{"compound": "Cs2FeO4", "space_group": "Pnma", "method": "r2SCAN meta-GGA", "⁵⁷Fe Mössbauer quadrupole splitting ΔEQ [mm/s]": 0.06}